DFT results

With r²SCAN + spin-orbit coupling, we obtain for Ag2HgSnTe2S2 (No. 42) (remark: The undoped crystal's own electrons and holes change the coefficient by 10 μV/K or more up to 10¹⁹ per cm³ at 300 K, up to 10²⁰ at 600 K and up to 10²⁰ at 900 K, and the second set's often at heavier doping and lower temperature too. Those values, of which some even have their sign reversed, hang on the overlap, and on giving electrons and holes the same relaxation time. r2SCAN can close a real gap. HSE06 gives these bands a gap of 0.29 eV) an undoped Seebeck coefficient at 300 K of 0 uV/K, an undoped Seebeck coefficient at 600 K of -12 uV/K and an undoped Seebeck coefficient at 900 K of -22 uV/K.

With r2SCAN, we obtain for Sc5Cu4Au (No. 123) a CIELAB lightness L* of 67, an a* coordinate in CIELAB color space of 9, a b* value of 12 and a CIE 1976 a,b chroma of 15.